Crystal; Symmetry; Case; Method; Remark; Result
Ni7Cu2; #162; P = 12 GPa; PBEsol+DMFT; -; "largest lasting moment of a d shell in the paramagnet 0.285 μB; largest instantaneous moment of a d shell 1.018 μB; mass enhancement of the quasiparticles 2.068"
ZnAu2O4; #88; -; r2SCAN + spin-orbit coupling; -; undoped Seebeck coefficient (900 K) 622 μV/K
BaSr7Fe8O24; #221; -; r2SCAN+U; -; net moment 0.8 μB per atom
Ti2InN MAX phase; -; temperature: 600 K; DFT-r2SCAN; "metallic, and in good metals electrons carry most of the heat; by r2SCAN, their part is 22 W/(m K) at 300 K; the lattice part leaves out scattering by electrons, so may be too high"; "lattice thermal conductivity (a) 11 W/(m K); lattice thermal conductivity (b) 11 W/(m K); lattice thermal conductivity (c) 4.1 W/(m K)"
PdSiSe3; #12; temperature: 300 K; r2SCAN+rVV10; -; "median speed (heat carriers along the worst direction) 0.89 km/s; median lifetime (heat carriers along the worst direction) 28 ps"
Pd6Ge2Si; #189; -; DFT-r2SCAN; doubtful: it includes the strain energy of another functional's geometry; energy of formation -0.6 eV per atom
Pd3Ag7; #2; Zn_Ag (site 3 of 4), sublattice concentration 1/21; DFT-r2SCAN; -; "lattice constant a 4.065 Å; lattice constant b 5.691 Å; lattice constant c 7.563 Å; mean distance from the doped site to its 12 nearest neighbours 2.812 Å; change in volume per atom -0.608 %"
CaLuSeS; #99; -; DFT-PBEsol; -; bulk modulus 78 GPa